Calculated properties

interface between Ir3Zr and a-Al2O3 by r²SCAN with HSE06 band edges (remark: a learned potential made the glass; doubtful) => ΦBp 4.024 eV
largely disordered CaCd on amorphous HfO2 with 7 O/nm² between them by r²SCAN with HSE06 band edges (remark: a learned potential made the glass; doubtful) => ΦBp 4.177 eV